Simulation summary

When Y₄GeTe₂Se (space group P2/m) is calculated with HSE06 hybrid DFT, the calculated bandgap energy is 0.00 eV.
We ran HSE06 hybrid DFT on Hf(CN₂)₂ (space group C2/c) and found that its calculated bandgap energy is 3.44 eV.
When erbium copper phosphide (ErCuP₂) (space group Pnma) is calculated with r2SCAN meta-GGA (remark: 4f levels left out), the calculated bandgap energy is 0.00 eV.
We ran HSE06 hybrid DFT on rubidium strontium thorium oxide (Rb₂SrThO₄) (space group P2/m) and found that its calculated bandgap energy is 4.50 eV.
We ran HSE06 hybrid DFT on ZnB2O4 (space group C2/c) and found that its calculated bandgap energy is 6.54 eV.
We ran HSE06 hybrid DFT on ordered HgSn₀.₅Ge₀.₅P₂ (space group I-4) (keeping the Hg₂SnSiP₄ lattice) and found that its calculated bandgap energy is 0.77 eV.
When NbWMoTe6 (space group Cm) is calculated with rVV10, the calculated bandgap energy is 0.00 eV.
When calcium iron oxide (Ca₂Fe₂O₅) (space group Pbam) is calculated with HSE06 hybrid DFT, the calculated bandgap energy is 3.61 eV.